Calculated properties

Formula & Space group & System & Method & Remark & Result \\
\hline
Be2C & Fm-3m & interstitial C & r2SCAN with HSE06 band edges & - & (0/-) defect level above the top of the valence band 1.66 eV; (0/-) defect level below the bottom of the conduction band 0.25 eV \\
AlInY$_{4}$Zn$_{2}$ & R-3m & - & DFT (r2SCAN) & metallic, and in good metals electrons carry most of the heat & electronic thermal conductivity from the Wiedemann–Franz law at room temperature 14 W/(m·K); ratio of bulk modulus to shear modulus 1.62; v$_{l}$ 4.67 km s⁻¹; shear-wave speed c$_{s}$ 2.72 km s⁻¹; Debye sound velocity v$_{D}$ 3.01 km s⁻¹; Debye characteristic temperature 311 K; minimum lattice thermal conductivity κ$_{min}$ 0.68 W/(m·K) \\
PbSn4SeTe4 & I4/mmm & - & rev-vdW-DF2 & - & atomic volume 32.9 Å³ per atom \\
AuGe$_{4}$K$_{3}$ & Pmmn & - & DFT (r2SCAN) & - & energy above the hull (EAH) 0.0 meV/atom; cohesive energy of the solid 3.00 eV atom⁻¹; mass density 4.13 g/cm^3; formation energy with SOC -0.317 eV atom⁻¹ \\
trigonal antimony triiodide & - & aluminum-on-antimony substitution & hybrid DFT (HSE06) & further charges may be stable & (0/-) defect level above the top of the valence band 2.43 eV; (0/-) defect level below the bottom of the conduction band 0.19 eV; (-/2-) defect level above the top of the valence band 2.45 eV; (-/2-) defect level below the bottom of the conduction band 0.16 eV \\
CoMn$_{2}$O$_{4}$Si & Cm & at 600 K & r2SCAN+U & - & lattice thermal conductivity κ$_{L}$ in the a direction 1.9 W/(m·K); b-axis lattice thermal conductivity 2.0 W/(m·K); lattice part of the thermal conductivity along c 1.6 W/(m·K) \\
Fr3PbHg2F9 & P-3m1 & - & r2SCAN shifted to the HSE06 gap & - & n$_{∞}$ 1.74; ε$_{∞}$ 3.03; index of refraction at 589 nm 1.78; static electronic birefringence 0.007; birefringence Δn at 589 nm 0.010; Abbe number 23 \\
Mg2Al2S5 & P-3m1 & Si on Al's site, in the growth that favours it most & r2SCAN+rVV10 with HSE06 band edges & - & defect formation energy of the +1 charge state for E$_{F}$ at the valence band edge -0.23 eV; defect formation energy of the 0 charge state for E$_{F}$ at the valence band edge 1.77 eV; defect formation energy of the -1 charge state for E$_{F}$ at the valence band edge 3.39 eV \\
Bi$_{5}$S$_{2}$Se$_{5}$ & C2/m & - & r2SCAN+rVV10 & - & DOS at E$_{F}$ with SOC 0.26 per eV per atom \\
Y2Pt5Ga4 & Fmmm & - & DFT (r2SCAN) & - & yttrium electric field gradient (V$_{zz}$) -2.51 ×10²¹ V/m²; η of the EFG at Y 0.73; gallium electric field gradient (V$_{zz}$) -9.62 ×10²¹ V/m²; η of the EFG at Ga 0.60; magnitude of the Ga quadrupole coupling constant 39.8 MHz; highest zero-field quadrupole resonance frequency of the Ga nuclei 21.0 MHz \\
CdCsSe$_{3}$Y & Cmcm & - & r2SCAN+rVV10 and r2SCAN & - & Fröhlich coupling constant α for holes 2.38; hole polaron binding energy 52 meV; effective mass of the hole polaron 1.2 mₑ; effective LO phonon energy ħω_LO 22 meV \\
InS$_{5}$Sr$_{2}$Zr & Cmc2$_{1}$ & - & DFT (r2SCAN) & - & magnitude of the Zr quadrupole coupling constant 25.8 MHz; highest zero-field quadrupole resonance frequency of the Zr nuclei 7.24 MHz \\
BiGaSn$_{2}$ & R3m & - & Meep, on r2SCAN & - & extinction ratio of the wire-grid polariser at a wavelength of 248 nm 25.3 dB; wire-grid polarizer transmittance at 248 nm 53 % \\
EuOsP$_{2}$Ru & I-4m2 & - & DFT (r2SCAN) & - & average net Bader charge per Eu atom 1.42 e; average net Bader charge per Ru atom -0.16 e; average net Bader charge per Os atom -0.33 e; average net Bader charge per P atom -0.47 e \\
La4Rh3 on O-terminated diamond(001) & - & - & r2SCAN with HSE06 band edges & this method failed its lab check & n-type Schottky barrier 3.15 eV; p-type Schottky barrier 2.15 eV \\
CLaO & C2/m & holes & r2SCAN+SOC & - & largest ratio of power factor to scattering time at room temperature 15 ×10¹⁰ W/(m K² s); largest ratio of power factor to scattering time at 600 K 32 ×10¹⁰ W/(m K² s); largest ratio of power factor to scattering time at 900 K 40 ×10¹⁰ W/(m K² s) \\
CoNi$_{2}$Pd & R3m & +2.4% biaxial strain in the (0001) plane & DFT (r2SCAN) & - & min. optical phonon freq. at Γ (imag. as negative) 76.00 cm-1 \\
AcCs$_{2}$S$_{4}$Y & P2/m & - & r2SCAN+rVV10 & - & average Bader volume of Cs 37.3 Å³; average Bader volume of Y 15.3 Å³; average Bader volume of Ac 24.7 Å³; average Bader volume of S 34.6 Å³ \\
Ge2Se3 & R-3m & - & r2SCAN+rVV10 & - & bulk modulus 40 GPa \\
K$_{3}$MnO$_{3}$ & P2$_{1}$/c & - & r2SCAN+U & - & average net Bader charge per K atom 0.81 e; average net Bader charge per Mn atom 1.60 e; average net Bader charge per O atom -1.34 e \\
AlMnPdRu & F-43m & - & r2SCAN+SOC & - & MAE per unit volume 0.99 MJ/m³; anisotropy energy E$_{ani}$ 0.34 meV per magnetic atom \\
Au$_{4}$CaLaMg$_{2}$ & P4/mmm & - & DFT (r2SCAN) & - & unscreened free-electron (Drude) plasma energy 5.58 eV; minimum unscreened plasma energy over polarizations 5.52 eV; ħω of the lowest plasmon 11.37 eV; plasmonic quality factor −ε$_{1}$/ε$_{2}$ at 633 nm 1.4; opaque-surface solar absorptance α$_{sol}$ 27 %; luminous transmittance T$_{lum}$ for a 10 nm thin film 46 % \\
BaBeNd$_{2}$O$_{5}$ & P2$_{1}$/c & - & DFT (r2SCAN) & - & static dielectric constant κ 18.6 \\
O$_{13}$Sc$_{2}$Zr$_{5}$ & R3 & - & DD-r2SCANH with spin-orbit coupling & - & computed band gap E$_{g}$ 6.15 eV \\
Nb$_{3}$S$_{5}$Se & P3m1 & - & rev-vdW-DF2 & - & atomic volume 19.6 Å³ per atom \\
Al$_{2}$La$_{6}$O & Fm-3m & +1.5% uniaxial strain along [110] & DFT (r2SCAN) & - & mass density 5.748 g/cm^3; ⟨d$_{NN}$⟩ 2.744 Å; shortest Al–neighbor distance in the first coordination shell 3.563 Å; d$_{max}$ from Al to its first coordination shell 3.631 Å; average transverse strain -0.359 % \\
FeCrV2O8 & C2/m & - & r2SCAN+U & - & hole eff. mass (a direction) 6.3 mₑ; effective mass of holes in the b direction 7.7 mₑ \\
NbP(001)/CaIn$_{2}$P$_{2}$(0001) interface & - & - & r2SCAN+rVV10 & - & shortest interatomic distance across the interface 2.90 Å \\
Cs2LiAlCl6 & Fm-3m & - & hybrid DFT (HSE06) & - & computed minimum direct band gap 5.294 eV \\
GaMg$_{6}$Sn$_{5}$ & P2/m & - & DFT (r2SCAN) & - & interband contribution to ε$_{2}$ at 0.5 eV 66; interband contribution to ε$_{2}$ at 0.75 eV 29; interband contribution to ε$_{2}$ at 1 eV 11; interband contribution to ε$_{2}$ at 1.25 eV 5.9; interband contribution to ε$_{2}$ at 1.5 eV 4.0; interband contribution to ε$_{2}$ at 2 eV 16 \\
AlBe$_{2}$F$_{8}$Rb & R-3m & - & DFT (r2SCAN) & - & minimum Be–F interatomic distance 1.48 Å; minimum Al–F interatomic distance 1.79 Å; minimum Rb–F interatomic distance 3.01 Å \\
fluorite-type barium fluoride & - & Frenkel pair (V_F + F_i) & RPA+ on HSE06's orbitals & - & E$_{form}$ for widely separated, fully ionized defects 1.88 eV \\